DFT results

| Formula | Symmetry | Functional | Remark | Result |
|---|---|---|---|---|
| Sr2PdCuAs2 | P-6m2 | r2SCAN | - | volume of the conventional unit cell (Z = 1) 138.4 Å³ |
| Cd₂STe | Pmc2₁, no. 26 | r2SCAN | - | cell volume 240.0 Å³; number of formula units Z 2 |
| TiMoSi₄ | F222, no. 22 | PET-OMat-S (machine-learned potential) | - | unit cell volume 331.4 Å³; number of formula units Z 4 |
| Ca₃Mn₅Cl₁₆ | Cm, no. 8 | r2SCAN+U+rVV10 | - | cell volume (Z = 2) 1189 Å³; volume per atom 24.78 Å³ |
| ZrCu2Hg | Fm-3m | PBE | - | unit cell volume 263.7 Å³; number of atoms in the cell 16 |
| RbCaCO₃F | P-6m2, no. 187 | PBEsol | - | conventional cell volume (7 atoms) 103.8 Å³ |
| nickel diselenide | P-3m1, no. 164 | HSE06+D3(BJ) | - | unit cell volume 50.25 Å³; number of atoms in the cell 3 |
| Au₃Sn | Pmmn, no. 59 | HSE06 | - | conventional cell volume (8 atoms) 152.6 Å³; volume per atom 19.07 Å³ |
| Na2Zn3(SeO3)4 | C2/c | optB88-vdW | - | unit cell volume (Z = 4) 1203 Å³ |
| Ge₃As₆S | C2/m, no. 12 | r2SCAN+rVV10 | - | volume of the conventional unit cell (160 atoms) 3789 Å³ |
| SmInSe₂ | R-3m, no. 166 | r2SCAN+rVV10 | - | unit cell volume (hexagonal axes, Z = 3) 349.9 Å³ |
| Y₅Sc | Amm2, no. 38 | r2SCAN | - | unit cell volume (12 atoms) 386.8 Å³ |
| hexagonal rhenium diboride | - | r2SCAN | - | cell volume V (6 atoms) 54.68 Å³ |
| Fe9Al7In5 | P1 | PBEsol | - | volume of the unit cell 309.0 Å³; number of atoms in the cell 21 |
| CaV₃O₈ | C2/m, no. 12 | r2SCAN | - | unit-cell volume 318.7 Å³; number of atoms in the cell 24 |
| Pb₃As₂O₈ | C2, no. 5 | PBEsol | - | cell volume V 394.8 Å³; number of formula units Z 2; volume per atom 15.19 Å³ |
| D022 NbAl3 | I4/mmm | r2SCANh | - | volume of the conventional unit cell 125.4 Å³; number of formula units Z 2 |
| BiSbTe3 | R3m | r2SCAN+rVV10 | - | unit cell volume (hexagonal axes) 509.4 Å³; number of atoms in the cell 15 |
| SnPbSSe | Cm, no. 8 | r2SCAN+rVV10+SOC | - | unit cell volume 427.0 Å³; number of atoms in the cell 16 |
| lithium zinc orthogermanate | Pc, no. 7 | r2SCAN | - | volume of the unit cell 172.5 Å³; number of atoms in the cell 16; volume per atom 10.78 Å³ |
| Pd3V2S8 | P-3m1 | r2SCAN+rVV10 | - | unit cell volume (13 atoms) 287.9 Å³ |
| Y₂Rh₄AlGa₃ | Amm2, no. 38 | PBEsol | - | volume of the conventional unit cell 346.5 Å³; number of formula units Z 2 |
| Cd3Hg3S2Te4 | Pm | PET-OMat-S+D3(BJ) (machine-learned potential) | - | unit cell volume (Z = 1) 380.3 Å³ |
| manganese monoxide | R-3m, no. 166 | SevenNet-0 (machine-learned potential) | doubtful | volume of the unit cell (hexagonal axes, 6 atoms) 68.60 Å³; volume per atom 11.43 Å³ |